formula	symmetry	method	cell volume V (56 atoms) [Å³]
CdIn2S4	Fd-3m	PBEsol	1279